{"formula": "HfZrN2", "sg": "R-3m", "xc": "anisotropic Eliashberg theory in PBEsol", "anisotropic Eliashberg Tc [K]": 7.5}
{"formula": "Nb6GaC4", "sg": "Cmcm", "xc": "anisotropic Eliashberg theory in PBEsol", "anisotropic Eliashberg Tc [K]": 1.6}